r2SCAN+rVV10 predicts that a PtSTe/WSe2 heterobilayer has a binding energy per unit area of 16.0 meV Å⁻², an interlayer spacing of 3.70 Å and an interface dipole energy of -0.0211 eV.
r2SCAN+rVV10 predicts that a HfSeS/Mo0.75W0.25Te2 heterobilayer has a binding energy per unit area of 15.44 meV Å⁻², an interlayer spacing of 3.596 Å and an interface dipole energy of 0.112 eV.
r2SCAN+rVV10 gives a Bi2Te3/PtS2 heterobilayer a binding energy per unit area of 14.5 meV Å⁻², an interlayer spacing of 3.44 Å and an interface dipole energy of -0.158 eV.
r2SCAN+rVV10 gives a CdI2/WSi2N4 heterobilayer a binding energy per unit area of 13.7 meV Å⁻², an interlayer spacing of 3.55 Å and an interface dipole energy of 0.0623 eV.